According to r2SCAN+U, SrNiCoF₆ in P3̄1c, no. 163 has a max. phonon frequency of 483 cm⁻¹, a highest LO phonon frequency at Γ of 482 cm⁻¹, a ⟨ω_ph⟩ of 252 cm⁻¹, a Debye temperature θ_D from the average phonon frequency of 484 K, a largest gap in the phonon spectrum of 11 cm⁻¹ and a zero-point vibrational energy of 46.9 meV atom⁻¹.
According to r2SCAN meta-GGA, SmOF in Pnma, no. 62 has a max. phonon frequency of 600 cm⁻¹, a highest LO phonon frequency at Γ of 600 cm⁻¹, a ⟨ω_ph⟩ of 273 cm⁻¹, a Debye temperature θ_D from the average phonon frequency of 524 K, a largest gap in the phonon spectrum of 45 cm⁻¹ and a zero-point vibrational energy of 50.8 meV atom⁻¹.
At the r2SCAN meta-GGA level, Cu₂ZnSnSe₂S₂ in Fmm2, no. 42 (remark: may be too low, without LO-TO splitting) shows a max. phonon frequency of 328 cm⁻¹.
At the r2SCAN+U level, BiMnO(AsO₄) in P1̄, no. 2 shows a max. phonon frequency of 862 cm⁻¹, a highest LO phonon frequency at Γ of 862 cm⁻¹, a ⟨ω_ph⟩ of 347 cm⁻¹, a Debye temperature θ_D from the average phonon frequency of 665 K, a largest gap in the phonon spectrum of 166 cm⁻¹ and a zero-point vibrational energy of 64.5 meV atom⁻¹.